Computed values

r2SCAN gives La2Pd6AuB (space group C2/m) (remark: metallic, and in good metals electrons carry most of the heat) a B/G ratio of 3.80, a longitudinal acoustic velocity of 3.79 km/s, a shear-wave speed cs of 1.67 km/s, an average sound velocity of 1.89 km/s, a characteristic Debye temperature Θ of 210 K and an amorphous limit of the lattice thermal conductivity of 0.56 W m⁻¹ K⁻¹.